According to r2SCAN+rVV10 with HSE06 band edges, a lithium interstitial defect in palladium dinitrate (P2$_1$/c, No. 14) (remark: further charges may be stable) has a charge-state transition level (1+/0) referenced to the VBM of 1.71 eV and a donor ionization energy (1+/0) of 1.84 eV.
At the HSE06 level, a hydrogen interstitial defect in ordered W$_{0.5}$Mo$_{0.5}$Se$_2$ (Cmm2, No. 35) shows a charge-state transition level (1+/0) referenced to the VBM of 1.06 eV and a donor ionization energy (1+/0) of 0.44 eV.
At the r2SCAN with HSE06 band edges level, Se on Bi's site in rhombohedral AgBiSe2 (R-3m) shows a charge-state transition level (1+/1-) referenced to the VBM of 0.31 eV and a charge-state transition level (1+/1-) under the CBM of 0.42 eV.
At the DD-RSH-CAM level, a vacant tellurium site in ordered ZnTe$_{0.8}$S$_{0.2}$ (Imm2, No. 44) (4d position, fractional coordinates 0, 0.3, 0.29) shows a charge-state transition level (2+/0) referenced to the VBM of 0.66 eV, a charge-state transition level (2+/0) under the CBM of 1.70 eV, a charge-state transition level (0/2-) referenced to the VBM of 1.91 eV and a charge-state transition level (0/2-) under the CBM of 0.45 eV.
According to HSE06, the bromine self-interstitial in ordered MgBr$_{0.5}$Cl$_{1.5}$ (R$\bar{3}$m, No. 166) has a charge-state transition level (1+/0) referenced to the VBM of 2.51 eV, a donor ionization energy (1+/0) of 4.01 eV, an acceptor ionization energy (0/1-) of 2.90 eV and a charge-state transition level (0/1-) under the CBM of 3.62 eV.
According to r²SCAN, a pair made of an yttrium substitutional on hafnium and a hydrogen interstitial defect in hafnium dioxide (Pca2$_1$, No. 29) has a charge-state transition level (1+/0) referenced to the VBM of -0.13 eV and a charge-state transition level (0/2-) referenced to the VBM of 3.24 eV.
According to r2SCAN with HSE06 band edges, S vacancy in Cd3O2S (Cc) (remark: further charges may be stable) has a charge-state transition level (2+/1+) referenced to the VBM of 1.09 eV, a charge-state transition level (2+/1+) under the CBM of 0.05 eV, a charge-state transition level (1+/0) referenced to the VBM of 1.13 eV and a donor ionization energy (1+/0) of 0.01 eV.
According to HSE06, a nitrogen substitutional on oxygen in bodieite (Bi$_2$(SO$_4$)(TeO$_3$)$_2$) (Wyckoff position 8f (0.2, 0.39, 0.01)) has a charge-state transition level (3+/1-) referenced to the VBM of 1.76 eV and a charge-state transition level (3+/1-) under the CBM of 3.18 eV.
At the r²SCAN level, a lithium interstitial defect in HfSiO$_4$ glass (site-averaged) (remark: the same calculation in HSE06 failed its lab check; a learned potential made the glass) shows a charge-state transition level (1+/0) referenced to the VBM of 4.19 eV.
According to HSE06, a vacant scandium site in Ni$_2$Sc$_2$O$_7$ (Fd$\bar{3}$m, No. 227) (remark: further charges may be stable) has a charge-state transition level (2-/3-) referenced to the VBM of 1.18 eV and a charge-state transition level (2-/3-) under the CBM of 0.82 eV.
According to HSE06, interstitial Al in anatase TiO2 (I41/amd) (remark: further charges may be stable) has a charge-state transition level (3+/2+) referenced to the VBM of 3.64 eV, a charge-state transition level (3+/2+) under the CBM of 0.04 eV, a charge-state transition level (2+/1+) referenced to the VBM of 3.66 eV, a charge-state transition level (2+/1+) under the CBM of 0.02 eV, a charge-state transition level (1+/0) referenced to the VBM of 3.68 eV and a donor ionization energy (1+/0) of 0.00 eV.
According to HSE06, a vacant zinc site in Ba$_2$ZnO$_3$ (C2/c, No. 15) has a charge-state transition level (1+/0) referenced to the VBM of 0.74 eV, a donor ionization energy (1+/0) of 3.67 eV, a charge-state transition level (0/2-) referenced to the VBM of 1.11 eV and a charge-state transition level (0/2-) under the CBM of 3.30 eV.